Computed values

Task: estimate the r2SCAN+D3 result for NOCl2 (space group P21).
Answer: net magnetic moment 0.00 μB per formula unit

Task: estimate the optPBE-vdW result for intermetallic WRh2Co (space group Ama2) (remark: another spin order may be lower).
Answer: total magnetic moment per formula unit 0.72 Bohr magnetons